According to r²SCAN, IrRaF6 in R-3, no. 148 has a unit-cell volume (hexagonal axes, 24 atoms) of 362.6 Å³ and a volume per atom of 15.11 Å³.
At the EAM (force field) level, PtTa in P4/mmm, no. 123 (remark: doubtful: it relaxed to a cell whose proportions differ from the given one's by over 8%) shows a unit-cell volume of 33.16 Å³, a number of formula units Z of 1 and a volume per atom of 16.58 Å³.
According to r2SCAN+U, Ni2CoMoO6 in Cc has a unit-cell volume (40 atoms) of 441.2 Å³.
According to PBEsol, InGa2Al3N6 in Cm has a unit-cell volume of 275.6 Å³ and a number of formula units Z of 2.
At the r²SCAN level, Ga5In3As7Sb in Pm, no. 6 shows a unit-cell volume of 410.6 Å³, a number of formula units Z of 1 and a volume per atom of 25.66 Å³.
According to LDA, NbGaBa2O6 in Fm-3m, no. 225 has a unit-cell volume (40 atoms) of 507.3 Å³.
According to CHGNet 0.3.0 (machine-learned potential), eta-Fe2C has a unit-cell volume of 57.47 Å³, a number of atoms in the cell of 6 and a volume per atom of 9.579 Å³.
At the SevenNet-l3i5 (machine-learned potential) level, Cr2FeNaO8 in C2/m, no. 12 shows a unit-cell volume (Z = 2) of 343.6 Å³.
At the HSEsol level, orthorhombic InAgS2 shows a unit-cell volume of 382.1 Å³ and a number of atoms in the cell of 16.
According to PET-MAD-S 1.6 (machine-learned potential), Al2ZnTe4 in P-42m, no. 111 has a unit-cell volume of 215.5 Å³ and a number of atoms in the cell of 7.
At the rVV10 level, SnTaTiTe6 in P1, no. 1 shows a unit-cell volume (Z = 1) of 275.1 Å³.
According to r2SCAN+U, WVMnO6 in P-1, no. 2 has a unit-cell volume (18 atoms) of 202.5 Å³.